{"compound": "amorphous 64SiO2·36BaO", "method": "r²SCAN+rVV10", "remark": "a learned potential made the glass; this method failed its lab check; its conductivities tend to be low", "Allen-Feldman thermal conductivity at 300 K [W m⁻¹ K⁻¹]": 0.534, "thermal diffusivity at 300 K [mm²/s]": 0.300}
{"compound": "a-Si0.6La0.24Al0.16O0.57N0.82", "method": "r²SCAN+rVV10", "remark": "a learned potential made the glass; this method failed its lab check; its conductivities tend to be low", "Allen-Feldman thermal conductivity at 300 K [W m⁻¹ K⁻¹]": 0.826, "thermal diffusivity at 300 K [mm²/s]": 0.404}
{"compound": "amorphous 71TiO2·29ZrO2", "method": "r²SCAN+rVV10", "remark": "a learned potential made the glass; this method failed its lab check; its conductivities tend to be low", "Allen-Feldman thermal conductivity at 300 K [W m⁻¹ K⁻¹]": 1.11, "thermal diffusivity at 300 K [mm²/s]": 0.424}
{"compound": "amorphous Al69Hf31 oxynitride with 20% N", "method": "r²SCAN+rVV10", "remark": "a learned potential made the glass; this method failed its lab check; its conductivities tend to be low", "Allen-Feldman thermal conductivity at 300 K [W m⁻¹ K⁻¹]": 0.981, "thermal diffusivity at 300 K [mm²/s]": 0.397}
{"compound": "amorphous Hf71Ti29 oxide", "method": "r²SCAN+rVV10", "remark": "a learned potential made the glass; this method failed its lab check; its conductivities tend to be low", "Allen-Feldman thermal conductivity at 300 K [W m⁻¹ K⁻¹]": 0.863, "thermal diffusivity at 300 K [mm²/s]": 0.334}
{"compound": "a-B39N26H35 (2.630 g/cc)", "method": "r²SCAN+rVV10", "remark": "a learned potential made the glass; the glass is under strong stress; this method failed its lab check; its conductivities tend to be low", "Allen-Feldman thermal conductivity at 300 K [W m⁻¹ K⁻¹]": 1.81, "thermal diffusivity at 300 K [mm²/s]": 0.752}
{"compound": "amorphous 29.9La2O3·45.5SiO2·24.7TiO2", "method": "r²SCAN+rVV10", "remark": "a learned potential made the glass; this method failed its lab check; its conductivities tend to be low", "Allen-Feldman thermal conductivity at 300 K [W m⁻¹ K⁻¹]": 0.667, "thermal diffusivity at 300 K [mm²/s]": 0.314}
{"compound": "amorphous La90Al10 oxide", "method": "r²SCAN+rVV10", "remark": "a learned potential made the glass; this method failed its lab check; its conductivities tend to be low", "Allen-Feldman thermal conductivity at 300 K [W m⁻¹ K⁻¹]": 0.711, "thermal diffusivity at 300 K [mm²/s]": 0.344}